DFT results

crystal	space group	theory	remark	result
triclinic CsFeGe2O6	P1	r2SCAN+U	-	volume of the unit cell (Z = 1) 170.7 Å³; volume per atom 17.07 Å³
monoclinic C4H2N2O2STl2	P21/c	r2SCAN+rVV10	-	conventional cell volume (52 atoms) 714.0 Å³
hexagonal SnS	P63/mmc	r2SCAN+rVV10	-	conventional cell volume 97.72 Å³; number of formula units Z 2
monoclinic SnPbHgO2Cl2	Cm	MACE-MPA-0 (machine-learned potential)	-	unit-cell volume 318.8 Å³; number of formula units Z 2; volume per atom 22.77 Å³
orthorhombic ordered BaZr0.5Ti0.5O3	Amm2	MACE-MPA-0 (machine-learned potential)	-	unit cell volume 292.2 Å³; number of atoms in the cell 20
hexagonal YRu2Cu3	P6/mmm	r²SCAN	-	volume of the unit cell (6 atoms) 91.34 Å³
rhombohedral SnSb2Te4	R-3m	vdW-DF3-opt2	-	cell volume V (hexagonal axes, Z = 3) 680.6 Å³
Ag2Co3F8	R-3m	rev-vdW-DF2	-	cell volume V (hexagonal axes) 552.0 Å³; number of atoms in the cell 39
orthorhombic LiHf4Ta14Re16Bi4	Amm2	r²SCAN	-	unit-cell volume (Z = 2) 1438 Å³
trigonal Bi2SbSe3	P3m1	DFT-LDA	-	cell volume V (Z = 2) 331.5 Å³
hexagonal MnFe2Pt	P-6m2	GGA-PBE	doubtful	volume of the unit cell 50.21 Å³; number of atoms in the cell 4; volume per atom 12.55 Å³
hexagonal BeB2	P63/mmc	r²SCAN	-	unit cell volume (6 atoms) 38.88 Å³
orthorhombic TmCo2Ga3	Cmcm	r²SCAN	-	unit cell volume (Z = 4) 365.8 Å³
hexagonal Ti3AsN	P63/mmc	SCAN+rVV10	-	unit cell volume 136.5 Å³; number of atoms in the cell 10; volume per atom 13.65 Å³
trigonal NiAuCu2Sn4	P3m1	SCAN	-	unit cell volume 148.8 Å³; number of formula units Z 1
Mn3Al5	P4/mmm	r²SCAN	-	conventional cell volume (Z = 1) 114.0 Å³